Calculated properties

Within r2SCAN meta-GGA, IrRhTi$_{6}$ [Cmmm, orthorhombic] is found to have a color coordinate L* of 81, a redness (a*) of -1, a b* (CIELAB color) of 9 and a CIELAB chroma of 9.
Within r2SCAN meta-GGA, a random solid solution of (Ga$_{0.875}$Sb$_{0.125}$)$_{2}$O$_{3}$ [C2/m, monoclinic] (remark: The cell didn't keep the structure that is given, since its atoms moved up to 1.1 Å from their sites, so its values are those of a distorted form) is found to have a ΔH$_{mix}$ of 65.7 meV per atom, an interaction parameter Ω of 1.501 eV per shared site, a mass density of 5.98 g/cc and a (V − V$_{Vegard}$)/V$_{Vegard}$ of 0.1 %.
RbNaZn2P2 [P-3m1] was studied in TASK, where its CBM effective mass equals 0.53 mₑ.
A slab model of the (110) surface of ZnAgTi$_{4}$ (about 8 Å thick, with Au for the outermost Ag) was studied in r2SCAN meta-GGA (remark: doubtful: the cells may be in different spin or electronic states, so their differences needn't come from the stated change), where its workfunction equals 4.0 eV.
Within r2SCAN meta-GGA, In$_{3}$Ag$_{2}$Y$_{2}$ [C2/m, monoclinic] is found to have a Bader volume averaged over Y sites of 18.1 Å³, a Bader volume averaged over Ag sites of 25.2 Å³ and a Bader volume averaged over In sites of 25.8 Å³.
KPuO$_{5}$P [C2/c, monoclinic] was studied in HSE06 hybrid DFT, where its calculated direct band gap equals 2.74 eV.
Within r2SCAN meta-GGA, Sc2RuB6 [Pbam] is found to have an unscreened Drude ħω_p of 1.91 eV, a smallest principal Drude plasma energy ħω_p of 1.34 eV, a lowest bulk plasmon energy of 21.86 eV, an α$_{s}$ (opaque sample) of 52 %, a VLT (10 nm film) of 24 % and a spectral width of the hyperbolic regime of 0.00 eV.
Within r2SCAN meta-GGA, Ti$_{8}$C$_{5}$ [R$\bar{3}$m, rhombohedral] is found to have an energy below which phonons contribute half of the electrical resistivity at 77 K of 28 meV.
Na$_{2}$PtO$_{6}$H$_{6}$ [P$\bar{3}$, trigonal] was studied in r²SCAN+rVV10, where its constant-volume specific heat (Cv, 298 K) equals 0.613 J/(g K).
Within r²SCAN + spin-orbit coupling, electrons in Ag2SnSe3 [Imm2] (remark: The undoped crystal's own electrons and holes change the coefficient by 10 μV/K or more up to 10¹⁹ per cm³ at 300 K, up to 10²⁰ at 600 K and up to 10²⁰ at 900 K, and the second set's often at heavier doping and lower temperature too. Those values hang on the overlap, and on giving electrons and holes the same relaxation time. r2SCAN can close a real gap) is found to have a maximum power factor divided by relaxation time at room temperature of 6.0 ×10¹⁰ W/(m K² s), a maximum power factor divided by relaxation time at 600 K of 18 ×10¹⁰ W/(m K² s) and a maximum power factor divided by relaxation time at 900 K of 27 ×10¹⁰ W/(m K² s).
Co$_{2}$TaHf [Cmcm, orthorhombic] was studied in r2SCAN meta-GGA, where its ⟨μ$_{spin}$(Co)⟩ including induced moments equals 1.45 μ_B.
Within r2SCAN meta-GGA, Y3Sc5S8 [R-3m] is found to have a color coordinate L* of 86, a redness (a*) of -2, a b* (CIELAB color) of 40 and a CIELAB chroma of 40.
Within r2SCAN meta-GGA, HgSi$_{7}$P$_{16}$O$_{56}$ [P$\bar{3}$, trigonal] is found to have a volume per atom of 12 Å³/atom.
TlSc$_{2}$P [R$\bar{3}$m, rhombohedral] was studied in r2SCAN meta-GGA, where its real part ε$_{1}$ of the complex permittivity for 633 nm light equals 4.2 and its imaginary part of the dielectric constant at a wavelength of 633 nm equals 17.
Hole carriers in V$_{2}$ZrSrO$_{8}$ [C2/m, monoclinic] was studied in HSE06 + spin-orbit coupling, where its Seebeck coefficient at 900 K and a carrier concentration of 1e+18 cm⁻³ equals 780 μV/K, its Seebeck coefficient at 900 K and a carrier concentration of 1e+19 cm⁻³ equals 581 μV/K, its Seebeck coefficient at 900 K and a carrier concentration of 1e+20 cm⁻³ equals 384 μV/K and its Seebeck coefficient at 900 K and a carrier concentration of 1e+21 cm⁻³ equals 194 μV/K.
IrCoHf$_{2}$Sb$_{2}$ [Pm, monoclinic] was studied in r²SCAN shifted to the HSE06 gap, where its calculated absorption onset relative to the band gap equals 0.72 eV, its direct optical absorption onset E$_{onset}$ at 10 μm⁻¹ equals 2.31 eV, its direct absorption coefficient at 589 nm equals 1.6 per μm and its ideal PCE at 0.5 μm absorber thickness (direct transitions only) equals 14.8 %.
P-3m1 La2O2Se(0001) on I41/a HfGeO4(001) was studied in r²SCAN+rVV10 with HSE06 band edges, where its valence-band offset (La$_{2}$O$_{2}$Se minus HfGeO$_{4}$) equals 3.00 eV and its conduction-band offset (La$_{2}$O$_{2}$Se minus HfGeO$_{4}$) equals 0.0227 eV.
AgCO$_{3}$ [Cmcm, orthorhombic] was studied in r2SCAN meta-GGA, where its volume per atom equals 14 Å³/atom.
Cu$_{3}$Ni$_{7}$ [C2/m, monoclinic] was studied in r2SCAN meta-GGA, where its orbital-resolved DOS at E$_{F}$ for Ni 3d (eV⁻¹ per Ni atom) equals 0.88 and its orbital-resolved DOS at E$_{F}$ for Cu 3d (eV⁻¹ per Cu atom) equals 0.21.
CuCr3O8 [C2/m] (at 300 K) was studied in r²SCAN+U, where its cubic anharmonicity of the forces at classical thermal amplitudes as a percentage of the harmonic term equals 16, its four-phonon scattering as a percentage of all scattering of heat-carrying phonons equals 17 and its coherence contribution to lattice thermal conductivity in percent equals 11.
Within r²SCAN+rVV10 shifted to the HSE06 gap, C$_{12}$H$_{24}$Br$_{2}$N$_{6}$S$_{3}$Zn [R3, rhombohedral] is found to have a n$_{o}$(589 nm) of 1.82 and a refractive index n$_{c}$ at 589 nm of 1.76.
Within DFT (PBEsol), Ge$_{3}$Si$_{2}$C [Cm, monoclinic] (at 3 GPa) is found to have a DOS near E$_{F}$ (about ±0.2 eV) of 0.102 states/eV per atom.
the Rh$_{2}$SrAs$_{2}$(103) surface [I4/mmm, tetragonal] was studied in r2SCAN meta-GGA, where its γ$_{surf}$ equals 0.7 J/m2.
Within r2SCAN meta-GGA, Zn$_{4}$FeSc [F$\bar{4}$3m, cubic] is found to have a magnetic moment per atom of 0.0 Bohr magnetons per atom.
Within DFT (PBEsol), B$_{2}$NP [P$\bar{4}$m2, tetragonal] (-2% biaxial strain in the (001) plane) (remark: without LO-TO splitting) is found to have a highest optical phonon frequency at Γ of 932 1/cm.
ZrAu8 [I4/mmm] was studied in r2SCAN meta-GGA, where its Im ε$_{inter}$ at ħω = 0.5 eV equals 106, its Im ε$_{inter}$ at ħω = 0.75 eV equals 62, its Im ε$_{inter}$ at ħω = 1 eV equals 46, its Im ε$_{inter}$ at ħω = 1.25 eV equals 28, its Im ε$_{inter}$ at ħω = 1.5 eV equals 18 and its Im ε$_{inter}$ at ħω = 2 eV equals 9.8.
the 2D heterostructure GeBi$_{2}$Te$_{4}$/In2Se3-tet was studied in r²SCAN+rVV10, where its interlayer binding energy equals 13.0 meV/Å^2, its interlayer separation equals 3.59 angstrom and its interfacial dipole shift equals 0.000237 eV.
Au$_{5}$Pd$_{6}$Mg [Immm, orthorhombic] was studied in r2SCAN meta-GGA, where its calculated energy gap including spin-orbit interaction equals 0.00 eV.
HgRb$_{3}$Cl$_{5}$ [I4/mcm, tetragonal] was studied in r²SCAN+rVV10, where its mean net atomic charge of Rb from Bader analysis equals 0.87 e, its mean net atomic charge of Hg from Bader analysis equals 0.85 e and its mean net atomic charge of Cl from Bader analysis equals -0.69 e.
S vacancy in GeS2 [P42/nmc] (in the growth that favours it most) was studied in r²SCAN+rVV10 with HSE06 band edges, where its E$_{f}$(q = 0, E$_{F}$ = E$_{VBM}$) equals 0.95 eV, its E$_{f}$(q = -1, E$_{F}$ = E$_{VBM}$) equals 2.52 eV and its E$_{f}$(q = -2, E$_{F}$ = E$_{VBM}$) equals 4.79 eV.
Within r2SCAN meta-GGA, TiBa$_{3}$Se$_{5}$ [I4/mcm, tetragonal] is found to have a hole effective mass (harmonic mean over directions) of 0.546 mₑ.
Electrons in the conduction band of Cu$_{2}$SrF$_{8}$ [I422, tetragonal] was studied in HSE06 + spin-orbit coupling (remark: The electrons are so heavy that they may hop rather than move in bands, which the calculation assumes), where its Seebeck coefficient at 900 K and a carrier concentration of 1e+18 cm⁻³ equals -835 μV/K, its Seebeck coefficient at 900 K and a carrier concentration of 1e+19 cm⁻³ equals -637 μV/K, its Seebeck coefficient at 900 K and a carrier concentration of 1e+20 cm⁻³ equals -438 μV/K and its Seebeck coefficient at 900 K and a carrier concentration of 1e+21 cm⁻³ equals -239 μV/K.